Simulation summary

MgZn2-type Tc₂Th | DFT (r2SCAN) | energy of formation: -0.1 eV/atom
C₁₂H₁₀AgN₃O₅ (C2) | r²SCAN+rVV10 | energy above hull: 408 meV/atom | cohesive energy: 4.91 eV/atom | density: 2.08 g/cm³